K2In2SnO6 in C2/m, 119Sn Mössbauer spectrum by r2SCAN meta-GGA => isomer shift against CaSnO3 or SnO2 (Sn) 0.29 mm/s, quadrupole splitting (Sn) -0.54 mm/s, field gradient Vzz (Sn) 6.51 ×10²¹ V/m², field gradient's asymmetry (Sn) 0.17
AlNiTeO6 in P4_2nm, #102 by r²SCAN+U => electrons per atom (filled shells, Ni 3d) 8.0, band centre from the valence band top (filled shells, Ni 3d) -3.35 eV, electrons per atom (filled shells, Al 3p) 0.6, band centre from the valence band top (filled shells, Al 3p) -4.69 eV, electrons per atom (filled shells, Te 5s) 0.7, band centre from the valence band top (filled shells, Te 5s) -10.23 eV
BaAl2P4O14 in P-1, #2, Ti-for-Al substitution by r²SCAN with HSE06 band edges => transition level above valence band (+1/0) 3.95 eV, transition level below conduction band (+1/0) 3.52 eV, transition level above valence band (0/-1) 6.38 eV, transition level below conduction band (0/-1) 1.10 eV, transition level above valence band (-1/-2) 7.13 eV
PtTlH4 (platinum thallium hydride) in C2/c, #15 by r2SCAN meta-GGA => nearest neighbours (Pt–H) 1.65 Å, nearest neighbours (Tl–H) 2.46 Å
Sc2CF2 in R-3m, #166, at 300 K by r²SCAN+rVV10 => frequency below which heat is carried (50%) 116 cm-1, frequency below which heat is carried (90%) 238 cm-1
MgIn2B2O6 in P-1, #2, at 300 K by r2SCAN meta-GGA => frequency below which heat is carried in 100 nm grains (50%) 72 cm-1, frequency below which heat is carried in 100 nm grains (90%) 229 cm-1
CaY2AlN (calcium yttrium aluminum nitride) in P4/mmm, #123 by r2SCAN meta-GGA => shear modulus 65.4 GPa, Young's modulus 155 GPa, Poisson ratio 0.18, density 3.89 g/cm³, hydrostatic bulk modulus 80.6 GPa, universal anisotropy index 0.06
SeICl in P1, #1 by r²SCAN + spin-orbit coupling => valence spin splitting 41 meV, valence spin splitting coefficient α 0.45 eV Å, conduction spin splitting 36 meV
TiMnRhSi (titanium manganese rhodium silicide) in F-43m, #216 by GGA-PBEsol => hole mass (harmonic mean over directions) 0.324 m_e, shear modulus (Hill average) 122.9 GPa, Young's modulus (Hill average) 315.3 GPa, elastic constant C11 429.3 GPa, elastic constant C12 148.9 GPa
Ti5C4O in C2/m, #12 by r2SCAN meta-GGA => states at the Fermi level per eV per atom of its element (Ti 3d) 0.48, states at the Fermi level per eV per atom of its element (C 2p) 0.11, states at the Fermi level per eV per atom of its element (O 2p) 0.11
breyite (CaSiO3) in P-1, #2, Ca vacancy, site 2i at 0.41 0.77 0.35 by r²SCAN with HSE06 band edges => transition level above valence band (-1/-2) 2.40 eV, transition level below conduction band (-1/-2) 4.20 eV
CsAuNH3 in C2/c, #15 by r2SCAN meta-GGA => field gradient Vzz (Cs) -4.79 ×10²¹ V/m², field gradient's asymmetry (Cs) 0.78, quadrupole coupling size (Cs) 0.397 MHz, highest NQR line (Cs) 0.080 MHz, field gradient Vzz (N) -7.53 ×10²¹ V/m², field gradient's asymmetry (N) 0.07